Computed values

With r²SCAN+rVV10 with HSE06 band edges, we obtain for an Al atom occupying a Zn lattice site (Al_{Zn}) in Mg₂HgZnSe₄ [I4̄2m] (optimal growth conditions for forming the defect) a charge-state +1 formation energy (EF at the VB maximum) of -1.36 eV, a charge-state 0 formation energy (EF at the VB maximum) of 0.76 eV and a charge-state -1 formation energy (EF at the VB maximum) of 3.50 eV.
With r²SCAN with HSE06 band edges, we obtain for a Mg interstitial (Mgᵢ) in Rb₄Mg₃H₁₀ [Cmce] (assuming phase equilibrium with the bulk decomposition products) (remark: further charges may be stable) a charge-state +2 formation energy (EF at the VB maximum) of -2.99 eV, a charge-state +1 formation energy (EF at the VB maximum) of 0.01 eV and a charge-state 0 formation energy (EF at the VB maximum) of 3.05 eV.
Calculations on a Ca-on-vanadium antisite defect (Ca_{V}) in Ca₂VO₄Cl [Pbcm] (optimal growth conditions for forming the defect) with r²SCAN with HSE06 band edges yield a charge-state -3 formation energy (EF at the VB maximum) of 13.47 eV.
Calculations on an O vacancy (V_{O}) in HfW₂O₈ [P2₁3] (4a site (0.48, 0.48, 0.48), most favorable growth conditions for the defect) with r²SCAN with HSE06 band edges (remark: further charges may be stable) yield a charge-state +2 formation energy (EF at the VB maximum) of -5.20 eV, a charge-state +1 formation energy (EF at the VB maximum) of -1.96 eV and a charge-state 0 formation energy (EF at the VB maximum) of 3.25 eV.
With r²SCAN+rVV10 with HSE06 band edges, we obtain for a vanadium atom occupying a Cd lattice site in Cd₄TeSe₂S [I4̄2m] (optimal growth conditions for forming the defect) a charge-state +3 formation energy (EF at the VB maximum) of 0.96 eV, a charge-state +2 formation energy (EF at the VB maximum) of 0.51 eV, a charge-state +1 formation energy (EF at the VB maximum) of 0.30 eV and a charge-state 0 formation energy (EF at the VB maximum) of 1.54 eV.
With r²SCAN with HSE06 band edges, we obtain for Sr on Ag's site in AgCuHgGeS4 [I-4] (in the growth that favours it most) a charge-state +1 formation energy (EF at the VB maximum) of 0.81 eV and a charge-state 0 formation energy (EF at the VB maximum) of 1.85 eV.
With r²SCAN+rVV10 with HSE06 band edges, we obtain for an O vacancy (V_{O}) in Hg₂GeO₄ [Fddd] (assuming phase equilibrium with the bulk decomposition products) (remark: further charges may be stable) a charge-state +2 formation energy (EF at the VB maximum) of -1.47 eV, a charge-state +1 formation energy (EF at the VB maximum) of 0.31 eV and a charge-state 0 formation energy (EF at the VB maximum) of 1.52 eV.
With r²SCAN+rVV10 with HSE06 band edges, we obtain for a Te vacancy (V_{Te}) in Cu₂HgSiTe₃S [Cm] (2a site (0.64, 0, 0.19), most favorable growth conditions for the defect) a charge-state +2 formation energy (EF at the VB maximum) of 1.89 eV, a charge-state 0 formation energy (EF at the VB maximum) of 1.43 eV, a charge-state -1 formation energy (EF at the VB maximum) of 2.00 eV and a charge-state -2 formation energy (EF at the VB maximum) of 2.87 eV.
Calculations on an O vacancy (V_{O}) in CaHfSiO₅ [C2/c] (4e position (0, 0.09, 0.25), grown under conditions most conducive to this defect) with r²SCAN with HSE06 band edges (remark: further charges may be stable) yield a charge-state +2 formation energy (EF at the VB maximum) of -6.50 eV, a charge-state +1 formation energy (EF at the VB maximum) of -2.48 eV, a charge-state 0 formation energy (EF at the VB maximum) of 2.66 eV, a charge-state -1 formation energy (EF at the VB maximum) of 8.70 eV and a charge-state -2 formation energy (EF at the VB maximum) of 14.83 eV.
Calculations on a Mg atom occupying a Cu lattice site (Mg_{Cu}) in Cu₂In₂Te₃S [C2] (optimal growth conditions for forming the defect) with r²SCAN+rVV10 with HSE06 band edges yield a charge-state +1 formation energy (EF at the VB maximum) of 0.44 eV, a charge-state 0 formation energy (EF at the VB maximum) of 1.42 eV and a charge-state -1 formation energy (EF at the VB maximum) of 3.10 eV.
Calculations on a Co atom occupying a Zr lattice site (Co_{Zr}) in Y₄Zr₃O₁₂ [P1̄] (1a site (0, 0, 0), most favorable growth conditions for the defect) with r²SCAN with HSE06 band edges yield a charge-state 0 formation energy (EF at the VB maximum) of 1.77 eV, a charge-state -1 formation energy (EF at the VB maximum) of 3.81 eV and a charge-state -2 formation energy (EF at the VB maximum) of 6.95 eV.
Calculations on a Sr atom occupying an Ag lattice site (Sr_{Ag}) in K₂AgSb₃O₉ [Pn3̄] (optimal growth conditions for forming the defect) with r²SCAN with HSE06 band edges yield a charge-state +1 formation energy (EF at the VB maximum) of -0.71 eV and a charge-state 0 formation energy (EF at the VB maximum) of 2.15 eV.
Calculations on a S atom occupying an O lattice site (S_{O}) in Li₄WO₅ [P1̄] (2i site at (0.17, 0.81, 0.57), under the growth conditions most favorable for the defect) with r²SCAN with HSE06 band edges (remark: further charges may be stable) yield a charge-state +4 formation energy (EF at the VB maximum) of -6.44 eV, a charge-state +2 formation energy (EF at the VB maximum) of -1.63 eV and a charge-state 0 formation energy (EF at the VB maximum) of 1.90 eV.
Calculations on a Se-on-As antisite defect (Se_{As}) in CuAl₃As₂Se₂ [P4̄m2] (optimal growth conditions for forming the defect) with r²SCAN with HSE06 band edges (remark: further charges may be stable) yield a charge-state +1 formation energy (EF at the VB maximum) of -0.26 eV and a charge-state -1 formation energy (EF at the VB maximum) of 3.63 eV.
Calculations on a Li atom occupying a Cd lattice site (Li_{Cd}) in Cd₄ZnS₅ [R3m] (3a site (0, 0, 0.2), most favorable growth conditions for the defect) with r²SCAN with HSE06 band edges (remark: further charges may be stable) yield a charge-state -1 formation energy (EF at the VB maximum) of 1.40 eV.
Calculations on Li at an interstitial site (Liᵢ) in SiO₂ [C222₁] (optimal growth conditions for forming the defect) with r²SCAN with HSE06 band edges (remark: further charges may be stable) yield a charge-state +1 formation energy (EF at the VB maximum) of -3.99 eV and a charge-state 0 formation energy (EF at the VB maximum) of 1.79 eV.
Calculations on H at an interstitial site (Hᵢ) in Ba₂YGaTe₅ [Cmc2₁] (optimal growth conditions for forming the defect) with r²SCAN+rVV10 with HSE06 band edges (remark: further charges may be stable) yield a charge-state +1 formation energy (EF at the VB maximum) of 0.84 eV and a charge-state -1 formation energy (EF at the VB maximum) of 2.82 eV.
Calculations on a Te atom occupying an As lattice site (Te_{As}) in SrAs [P6̄2m] (4h position, fractional coordinates 1/3, 2/3, 0.21, in the growth environment where the defect forms most easily) with r²SCAN+rVV10 with HSE06 band edges yield a charge-state +1 formation energy (EF at the VB maximum) of 1.11 eV and a charge-state -1 formation energy (EF at the VB maximum) of 1.42 eV.
Calculations on a C atom occupying a Bi lattice site (C_{Bi}) in Ba₂MgBi₂ [Cmc2₁] (4a site (0, 0.17, 0.73), most favorable growth conditions for the defect) with r²SCAN+rVV10 with HSE06 band edges yield a charge-state +1 formation energy (EF at the VB maximum) of 3.68 eV, a charge-state 0 formation energy (EF at the VB maximum) of 2.98 eV and a charge-state -1 formation energy (EF at the VB maximum) of 3.45 eV.
Calculations on an As interstitial (Asᵢ) in SrMg₂As₂ [P3̄m1] (optimal growth conditions for forming the defect) with r²SCAN+rVV10 with HSE06 band edges (remark: further charges may be stable) yield a charge-state -3 formation energy (EF at the VB maximum) of 8.23 eV.
Calculations on a Cl atom occupying an O lattice site (Cl_{O}) in monoclinic Ag₂CO₃ (2e (0.97, 0.25, 0.96), μi from equilibrium with the host's decomposition phases) with r²SCAN with HSE06 band edges (remark: further charges may be stable) yield a charge-state 0 formation energy (EF at the VB maximum) of 3.36 eV and a charge-state -1 formation energy (EF at the VB maximum) of 5.58 eV.
Calculations on Sr on Zr's site in SrZr(PO4)2 [P-1] (in the growth that favours it most) with r²SCAN with HSE06 band edges (remark: further charges may be stable) yield a charge-state -1 formation energy (EF at the VB maximum) of 4.89 eV and a charge-state -2 formation energy (EF at the VB maximum) of 7.14 eV.
With r²SCAN with HSE06 band edges, we obtain for a Li atom occupying a Zn lattice site (Li_{Zn}) in CuZn₃InS₅ [P1] (1a site (0.99, 0.4, 0.79), most favorable growth conditions for the defect) a charge-state 0 formation energy (EF at the VB maximum) of 0.92 eV and a charge-state -1 formation energy (EF at the VB maximum) of 1.06 eV.
With r²SCAN with HSE06 band edges, we obtain for Cd vacancy in Cu4CdZnSn2S8 [P-42m] (in the growth that favours it most) (remark: further charges may be stable) a charge-state 0 formation energy (EF at the VB maximum) of 2.14 eV and a charge-state -2 formation energy (EF at the VB maximum) of 2.54 eV.
Calculations on a Cl atom occupying a S lattice site (Cl_{S}) in HfP₂S₆ [Fdd2] (Wyckoff site 16b, x = 0.01, y = 0.27, z = 0.33, growth conditions minimizing the defect formation energy) with r²SCAN+rVV10 with HSE06 band edges yield a charge-state +1 formation energy (EF at the VB maximum) of -0.37 eV and a charge-state -1 formation energy (EF at the VB maximum) of 2.60 eV.
With r²SCAN with HSE06 band edges, we obtain for interstitial Pd in Ca2PdO4 [Pbam] (in equilibrium with the phases into which the crystal would decompose) a charge-state +2 formation energy (EF at the VB maximum) of 1.95 eV, a charge-state +1 formation energy (EF at the VB maximum) of 2.65 eV and a charge-state 0 formation energy (EF at the VB maximum) of 4.12 eV.
Calculations on interstitial Sn in MgSnSb2 [I-42d] (in the growth that favours it most) with r²SCAN+rVV10 with HSE06 band edges (remark: further charges may be stable) yield a charge-state +2 formation energy (EF at the VB maximum) of 0.87 eV, a charge-state +1 formation energy (EF at the VB maximum) of 1.37 eV and a charge-state 0 formation energy (EF at the VB maximum) of 2.02 eV.
Calculations on a Br interstitial (Brᵢ) in Ba₂(BO₃)Br [P3̄m1] (optimal growth conditions for forming the defect) with r²SCAN with HSE06 band edges (remark: further charges may be stable) yield a charge-state +1 formation energy (EF at the VB maximum) of 1.83 eV, a charge-state 0 formation energy (EF at the VB maximum) of 1.07 eV and a charge-state -1 formation energy (EF at the VB maximum) of 1.92 eV.
Calculations on Ge on Zn's site in stannite Cu2ZnGeS4 [I-42m] (in the growth that favours it most) with r²SCAN with HSE06 band edges (remark: further charges may be stable) yield a charge-state +2 formation energy (EF at the VB maximum) of 0.12 eV, a charge-state +1 formation energy (EF at the VB maximum) of 0.49 eV and a charge-state 0 formation energy (EF at the VB maximum) of 1.11 eV.
With r²SCAN+rVV10 with HSE06 band edges, we obtain for Al on Si's site in Ag2CdSiSe4 [I-42m] (in the growth that favours it most) (remark: further charges may be stable) a charge-state -1 formation energy (EF at the VB maximum) of 0.89 eV.
With r²SCAN+rVV10 with HSE06 band edges, we obtain for a F atom occupying a Se lattice site (F_{Se}) in rock-salt CaSe [Fm3̄m] (optimal growth conditions for forming the defect) a charge-state +1 formation energy (EF at the VB maximum) of -1.38 eV and a charge-state 0 formation energy (EF at the VB maximum) of 1.33 eV.
Calculations on P on Si's site in Ag10Si3S11 [P-1] (site 2i at 0.48 0.21 0.46, in the growth that favours it most) with r²SCAN with HSE06 band edges (remark: further charges may be stable) yield a charge-state +1 formation energy (EF at the VB maximum) of -0.45 eV and a charge-state -1 formation energy (EF at the VB maximum) of 2.27 eV.